{"compound": "ScZnAlGe2", "space_group": "P3m1", "method": "r²SCAN", "real part of the dielectric constant at a wavelength of 633 nm": 8.2, "dielectric loss factor ε″ at 633 nm wavelength": 18}
{"compound": "HgNi", "space_group": "Pm-3m", "system": "-2.25% biaxial strain in the (001) plane, other dimensions held", "method": "HISS", "theoretical band gap [eV]": 0.00}